Simulation summary

| formula | space group | theory | remark | result |
|---|---|---|---|---|
| In4Ga3P6Sb | R3m | PBEsol | - | conventional cell volume (hexagonal axes, Z = 3) 1021 Å³; volume per atom 24.31 Å³ |
| VMoSi4 | F222 | MACE-MPA-0 (machine-learned potential) | - | unit cell volume 312.6 Å³; number of atoms in the cell 24 |
| RbVRe2O8 | P-3m1 | PBE+U | - | unit cell volume 230.0 Å³; number of atoms in the cell 12 |
| InGaAsSb | P3m1 | MACE-MPA-0 (machine-learned potential) | - | unit cell volume 119.2 Å³; number of formula units Z 1 |
| K2TlBiCl6 | R3 | r2SCAN+rVV10 | - | cell volume V (hexagonal axes, 30 atoms) 996.6 Å³ |
| NaAg3I4 | P-43m | PBE | - | cell volume V (Z = 1) 307.2 Å³ |
| TiTaB3 | Cmcm | r2SCAN | - | unit cell volume 192.4 Å³; number of formula units Z 4 |
| RbOH | Cmcm | PBE | - | volume of the unit cell (Z = 4) 221.7 Å³; volume per atom 18.47 Å³ |
| La5P4O | I4 | r2SCAN+rVV10 | - | volume of the unit cell 516.0 Å³; number of atoms in the cell 20; volume per atom 25.80 Å³ |
| HfTa3Nb4 | P4/mmm | r2SCAN | - | volume of the unit cell (Z = 1) 147.6 Å³ |
| CsBe2I5 | C2 | PBEsol | - | cell volume V 585.3 Å³; number of atoms in the cell 16 |
| LiCuMgSiS4 | Pc | r2SCANh | - | unit cell volume (Z = 2) 311.5 Å³; volume per atom 19.47 Å³ |
| Cs2US2F2 | C2/m | r2SCAN+rVV10 | - | cell volume V 389.5 Å³; number of formula units Z 2 |
| BaI2 | P-3m1 | LDA | - | unit-cell volume 142.0 Å³; number of atoms in the cell 3; volume per atom 47.34 Å³ |
| TiVO3 | R3c | PET-OMat-S (machine-learned potential) | not the ground state | volume of the conventional unit cell (hexagonal axes, 30 atoms) 328.0 Å³; volume per atom 10.93 Å³ |
| Cs2AgCoF6 | Fm-3m | PBEsol | - | unit cell volume 650.9 Å³; number of formula units Z 4; volume per atom 16.27 Å³ |